Calculated properties

We ran r²SCAN+rVV10 on amorphous Si–C–N–H (65 at.% Si, 6 at.% C, 7 at.% N and 22 at.% H, density 2.010 g/cm³) (remark: a learned potential made the glass) and found that its Young's modulus of elasticity is 81.579 GPa, its average bond length is 2.239 Å, its E_form is 0.071 eV per atom and its hydrostatic stress (compression positive) is -0.974 GPa.